DFT results

| crystal | space group | theory | unit cell volume (5 atoms) [Å³] |
|---|---|---|---|
| sodium uranate(V) (NaUO$_{3}$) | Pm$\bar{3}$m, #221 | PBEsol | 77.01 |